Calculated properties

Within r2SCAN+rVV10, CsLiSnBr6 (P312) is found to have a size of the Br NMR quadrupolar coupling CQ of 282 MHz and a highest Br NQR frequency of 142 MHz.